compound	symmetry	method	result
La5Si2As	No. 140	r2SCAN meta-GGA	average Bader volume of La 26.9 Å³; average Bader volume of Si 28.7 Å³; average Bader volume of As 34.2 Å³
MgSrAsH	No. 129	r2SCAN meta-GGA	average Bader volume of Sr 19.8 Å³; average Bader volume of Mg 6.5 Å³; average Bader volume of As 43.4 Å³; average Bader volume of H 12.8 Å³
AcTeCl	No. 62	r2SCAN+rVV10	average Bader volume of Ac 24.7 Å³; average Bader volume of Te 41.6 Å³; average Bader volume of Cl 25.8 Å³
Ga2Au3Ba	No. 63	r2SCAN meta-GGA	average Bader volume of Ba 26.9 Å³; average Bader volume of Au 25.3 Å³; average Bader volume of Ga 14.7 Å³
ordered Rb0.5K1.5ThTe3	No. 12	r2SCAN+rVV10	average Bader volume of Rb 28.1 Å³; average Bader volume of K 23.5 Å³; average Bader volume of Th 24.7 Å³; average Bader volume of Te 54.3 Å³
AgTeSe	No. 1	r2SCAN+rVV10	average Bader volume of Ag 25.1 Å³; average Bader volume of Te 33.0 Å³; average Bader volume of Se 30.4 Å³
CuPd4Sc	No. 65	r2SCAN meta-GGA	average Bader volume of Sc 9.5 Å³; average Bader volume of Pd 16.9 Å³; average Bader volume of Cu 12.6 Å³
InLa3S6	No. 18	r2SCAN meta-GGA	average Bader volume of La 20.7 Å³; average Bader volume of In 16.1 Å³; average Bader volume of S 27.6 Å³
Al2AgLa	No. 63	r2SCAN meta-GGA	average Bader volume of La 24.2 Å³; average Bader volume of Ag 30.2 Å³; average Bader volume of Al 18.6 Å³
SnAuMg4	No. 166	r2SCAN meta-GGA	average Bader volume of Mg 8.2 Å³; average Bader volume of Au 53.0 Å³; average Bader volume of Sn 56.9 Å³
Au4LaCa2Sr	No. 166	r2SCAN meta-GGA	average Bader volume of Sr 18.8 Å³; average Bader volume of Ca 14.4 Å³; average Bader volume of La 22.0 Å³; average Bader volume of Au 33.5 Å³
Os4LaB4	No. 86	r2SCAN meta-GGA	average Bader volume of La 19.4 Å³; average Bader volume of Os 16.3 Å³; average Bader volume of B 7.9 Å³
Zr2Ti2BiAs	I4mm	r2SCAN meta-GGA	average Bader volume of Zr 17.4 Å³; average Bader volume of Ti 13.9 Å³; average Bader volume of Bi 30.9 Å³; average Bader volume of As 25.0 Å³
Li2GdYF8	I-4	r2SCAN meta-GGA	average Bader volume of Li 3.1 Å³; average Bader volume of Gd 13.5 Å³; average Bader volume of Y 11.6 Å³; average Bader volume of F 14.3 Å³
C6H8Cl2O4Pb2	No. 14	r2SCAN+rVV10	average Bader volume of Pb 21.7 Å³; average Bader volume of H 5.8 Å³; average Bader volume of C 6.9 Å³; average Bader volume of O 14.6 Å³; average Bader volume of Cl 27.8 Å³
Hg2TlLiBr6	No. 15	r2SCAN+rVV10	average Bader volume of Li 4.0 Å³; average Bader volume of Tl 30.7 Å³; average Bader volume of Hg 26.3 Å³; average Bader volume of Br 39.4 Å³
In5MnI7	No. 8	r2SCAN+U+rVV10	average Bader volume of Mn 15.9 Å³; average Bader volume of In 33.2 Å³; average Bader volume of I 48.9 Å³
Ga3Pt4MnSr2	No. 115	r2SCAN meta-GGA	average Bader volume of Sr 17.6 Å³; average Bader volume of Mn 13.3 Å³; average Bader volume of Pt 25.7 Å³; average Bader volume of Ga 15.1 Å³
Hf2N	Pnnm	r2SCAN meta-GGA	average Bader volume of Hf 17.1 Å³; average Bader volume of N 11.7 Å³
AgFeZr2	No. 123	r2SCAN meta-GGA	average Bader volume of Zr 15.8 Å³; average Bader volume of Fe 18.8 Å³; average Bader volume of Ag 23.5 Å³
In4NiSr	No. 63	r2SCAN meta-GGA	average Bader volume of Sr 19.6 Å³; average Bader volume of Ni 17.3 Å³; average Bader volume of In 26.0 Å³
ZrSe2	P21/m	r2SCAN meta-GGA	average Bader volume of Zr 13.8 Å³; average Bader volume of Se 28.5 Å³
Mn2CoSr8N8	No. 12	r2SCAN meta-GGA	average Bader volume of Sr 18.9 Å³; average Bader volume of Co 27.9 Å³; average Bader volume of Mn 14.8 Å³; average Bader volume of N 18.4 Å³
InIr5Mg2B2	No. 127	r2SCAN meta-GGA	average Bader volume of Mg 5.3 Å³; average Bader volume of Ir 20.1 Å³; average Bader volume of In 13.5 Å³; average Bader volume of B 6.3 Å³
Y3S4	Cmmm	r2SCAN meta-GGA	average Bader volume of Y 14.7 Å³; average Bader volume of S 30.9 Å³
InIrNi2B	No. 123	r2SCAN meta-GGA	average Bader volume of Ni 11.6 Å³; average Bader volume of Ir 18.3 Å³; average Bader volume of In 15.0 Å³; average Bader volume of B 6.7 Å³
PbAs2I8	No. 2	r2SCAN+rVV10	average Bader volume of Pb 26.4 Å³; average Bader volume of As 20.8 Å³; average Bader volume of I 46.2 Å³
SrNpHfO6	P-31c	r2SCAN+U	average Bader volume of Sr 18.0 Å³; average Bader volume of Np 14.2 Å³; average Bader volume of Hf 10.3 Å³; average Bader volume of O 16.3 Å³
Pd5PaLi2	No. 139	r2SCAN meta-GGA	average Bader volume of Li 3.1 Å³; average Bader volume of Pa 17.7 Å³; average Bader volume of Pd 19.9 Å³
ordered Hf0.5Zr0.5Fe2	No. 216	r2SCAN meta-GGA	average Bader volume of Hf 14.8 Å³; average Bader volume of Zr 14.2 Å³; average Bader volume of Fe 14.8 Å³
Mn2GeTe2F2	No. 115	r2SCAN meta-GGA	average Bader volume of Mn 12.3 Å³; average Bader volume of Ge 23.5 Å³; average Bader volume of Te 34.9 Å³; average Bader volume of F 11.9 Å³
FePd9Sn2	P4/mmm	r2SCAN meta-GGA	average Bader volume of Fe 11.0 Å³; average Bader volume of Pd 16.0 Å³; average Bader volume of Sn 15.4 Å³